Calculated properties

r2SCAN run on Sm2SiO4Se (Pbcm), at 300 K finished: phonon frequency below which 50% of the heat is carried for a grain size of 100 nm = 73 cm^-1, phonon frequency below which 90% of the heat is carried for a grain size of 100 nm = 316 cm^-1
r2SCAN run on Al7Hf6 (R-3m) finished: mean Bader basin volume V_Bader of Hf = 18.4 Å^3, mean Bader basin volume V_Bader of Al = 18.0 Å^3